We ran r2SCAN meta-GGA on half-Heusler TiPtGe [F-43m] (-1.5% biaxial strain in the (110) plane) and found that its elastic strain energy is 7.712 meV/atom and its average in-plane stress (σ$_{xx}$ + σ$_{yy}$)/2 (tensile > 0) is -4.642 GPa. We ran r2SCAN meta-GGA on tetragonal zircon bismuth vanadium tetraoxide [I4$_1$/amd, No. 141] (+1.6% biaxial strain in the (001) plane, other dimensions held) and found that its elastic strain energy is 5.388 meV/atom and its average in-plane stress (σ$_{xx}$ + σ$_{yy}$)/2 (tensile > 0) is 3.562 GPa. We ran r2SCAN meta-GGA on rocksalt lead monoselenide [Fm$\bar{3}$m, No. 225] (+1.5% shear strain between [110] and [001]) and found that its elastic strain energy is 0.378 meV/atom and its shear component of the stress tensor is 0.274 GPa. When CuHg$_2$BS$_4$ [I$\bar{4}$, No. 82] (+0.75% uniaxial strain along [100]) is calculated with r2SCAN meta-GGA, the elastic strain energy is 0.197 meV/atom and the uniaxial stress σ (positive in tension) is 0.441 GPa. When beta-stannous selenide (-3% biaxial strain in the (001) plane) is calculated with r2SCAN+rVV10, the elastic strain energy is 11.21 meV/atom and the average in-plane stress (σ$_{xx}$ + σ$_{yy}$)/2 (tensile > 0) is -2.388 GPa. When Fe$_4$CoNi$_{15}$ [P4/mmm, No. 123] (-2% uniaxial strain along [110]) is calculated with SevenNet-l3i5 (machine-learned potential), the elastic strain energy is 3.439 meV/atom and the uniaxial stress σ (positive in tension) is -5.186 GPa. We ran GGA-PBEsol on Ga3AlAs3Sb [R3m] (+2.4% shear strain between [0001] and [1-100]) and found that its elastic strain energy is 1.465 meV/atom and its shear component of the stress tensor is 0.818 GPa. When delafossite ScCuO$_2$ [R$\bar{3}$m, No. 166] (-1.6% uniaxial strain along [1-100]) is calculated with r2SCAN+D3(BJ)-ATM, the elastic strain energy is 1.927 meV/atom and the uniaxial stress σ (positive in tension) is -3.056 GPa. We ran DFT-LDA on Zn$_3$S$_2$Te [I$\bar{4}$m2, No. 119] (-1.5% uniaxial strain along [001]) and found that its elastic strain energy is 0.740 meV/atom and its uniaxial stress σ (positive in tension) is -0.720 GPa. When Be$_4$Si$_3$CN$_8$ [C2, No. 5] (-3.6% uniaxial strain along [001], other dimensions held) is calculated with GGA-PBEsol, the elastic strain energy is 18.58 meV/atom and the uniaxial stress σ (positive in tension) is -21.22 GPa. When MoRh6Sn [P4/mmm] (+1% biaxial strain in the (001) plane) is calculated with SevenNet-0 (machine-learned potential), the elastic strain energy is 1.926 meV/atom and the average in-plane stress (σ$_{xx}$ + σ$_{yy}$)/2 (tensile > 0) is 1.996 GPa. When B$_2$AsN [P$\bar{4}$m2, No. 115] (+0.5% biaxial strain in the (001) plane) is calculated with SG4, the elastic strain energy is 0.623 meV/atom and the average in-plane stress (σ$_{xx}$ + σ$_{yy}$)/2 (tensile > 0) is 2.234 GPa.